Simulation summary

K2ReF4Cl2 in P4/mmm, at 6 GPa | PBE | density of states within about 0.2 eV of the Fermi level 0.404 states/eV per atom | spin polarisation near the Fermi level -9.91 % | largest spin moment on one atom 2.001 μB
Rb2LiGaF6 in R-3m | r²SCAN | density 4.30 g/cm³ | energy above competing phases -25 meV/atom | cohesive energy 4.22 eV/atom
BaSi6 in Cmcm | r2SCAN+rVV10 | net moment 0.00 μB per atom
Nb3P2Se5 in I4mm | r²SCAN | net moment 0.00 μB per atom
Ca6Ti6GeF40 in P-1 | a learned potential, on a structure that the potential relaxed and DFT didn't | volume by a learned potential, on a structure that it relaxed and DFT didn't 15.90 Å³ per atom | formation energy by a learned potential, on a structure that it relaxed and DFT didn't -3.678 eV per atom | energy above rivals by a learned potential, on a structure that it relaxed and DFT didn't 30 meV per atom
cubic SrF2, biaxially strained by -3.6% in the (001) plane, cell otherwise fixed | HSE06@PBE | theoretical band gap 9.42 eV
AgCuIn in F-43m | PET-OMat-S (machine-learned potential) | lowest optical phonon at the zone centre (negative if imaginary) 105.5 cm⁻¹
(0 0 1)-oriented B27 FeB surface, 4.0-Å-thick slab | PBEsol | density of states within about 0.2 eV of the Fermi level 0.371 states/eV per atom | spin polarisation near the Fermi level -43.48 % | largest spin moment on one atom 2.390 μB
elpasolite Rb2KCuF6 | r²SCAN | volume 16.8 Å³ per atom
KAlGe in P4/nmm | r²SCAN | least plasma energy over polarisations 0.14 eV | share of sunlight that a flat surface absorbs 63 % | plasmonic quality −ε1/ε2 at 633 nm 0.00 | reflectance at 633 nm 37 %
MnCo4Ga2Al in I4/mmm | r²SCAN | bulk modulus 183 GPa
MgCdHgS3 in P3m1 | PBEsol | mean electron mass 0.10 electron masses
SrPd2Si2 in I4/mmm, wavelength: 633, thickness: 10 | PBE, for the best-conducting or the mean polarisation | energy of the lowest plasmon for the best-conducting or the mean polarisation 13.68 eV
BaCa3S4 in Pm-3m | PBE | energy of formation -2.05 eV per atom
Pd3In7 in Im-3m | PBE | net moment 0.00 μB per atom
Na2MnSbCl in P4/nmm | r2SCAN+rVV10 | largest atomic moment 4.08 μB | magnetisation 0.00 T | lead of parallel spins over the best other order -357 meV per magnetic atom